Computed values

Sr2ClF3 [Pn-3m]
functional: r2SCAN meta-GGA
remark: doubtful: it includes the strain energy of another functional's geometry
mixing energy relative to SrF2 and SrCl2 in the Fm-3m structure: 209.6 meV/atom